First-principles data

r2SCAN gives Mg2GaCrN4 [Pmn21] an electrons per atom (filled shells, N 2p) of 4.4 and a band centre from the valence band top (filled shells, N 2p) of -3.65 eV.
r2SCAN gives Sc7Zr5 [Cm] an electrons per atom (filled shells, Sc 3d) of 1.8, a band centre from the Fermi level (filled shells, Sc 3d) of -0.99 eV, an electrons per atom (filled shells, Zr 4d) of 3.3 and a band centre from the Fermi level (filled shells, Zr 4d) of -1.19 eV.
r2SCAN predicts that SrPd2SbAs [I4/mmm, No. 139] has an electrons per atom (filled shells, As 4s) of 1.8, a band centre from the Fermi level (filled shells, As 4s) of -11.10 eV, an electrons per atom (filled shells, As 4p) of 3.7 and a band centre from the Fermi level (filled shells, As 4p) of -3.51 eV.
r2SCAN+U predicts that Rb2FeGeF6 [Immm, No. 71] has an electrons per atom (filled shells, Ge 4p) of 0.8, a band centre from the valence band top (filled shells, Ge 4p) of -6.18 eV, an electrons per atom (filled shells, F 2p) of 5.7 and a band centre from the valence band top (filled shells, F 2p) of -4.92 eV.